{"compound": "CuAu", "space_group": "#59", "method": "PBEsol", "volume of the unit cell [Å³]": 57.34, "number of atoms in the cell": 4}
{"compound": "NaCoSi2O6", "space_group": "Pbca", "method": "r2SCAN", "conventional cell volume [Å³]": 795.2, "number of formula units Z": 8}
{"compound": "GaAlRh2", "space_group": "#4", "method": "r2SCAN", "cell volume [Å³]": 110.9, "number of atoms in the cell": 8, "volume per atom [Å³]": 13.86}
{"compound": "PbCuSeTe", "space_group": "#31", "method": "LDA", "unit cell volume [Å³]": 209.5, "number of formula units Z": 2, "volume per atom [Å³]": 26.19}